P-type carriers in Ca4 N1 P1 Se1 (Cmcm) was studied in HSE06 with spin–orbit coupling, where its maximum PF/τ at 300 K equals 6.0 ×10¹⁰ W/(m K² s), its maximum PF/τ at 600 K equals 20 ×10¹⁰ W/(m K² s) and its maximum PF/τ at 900 K equals 37 ×10¹⁰ W/(m K² s).
Within r2SCAN, S4 Sc3 (C2/m) is found to have a Fermi-level DOS projected onto Sc 3d orbitals (per eV per Sc atom) of 0.61 and a Fermi-level DOS projected onto S 3p orbitals (per eV per S atom) of 0.046.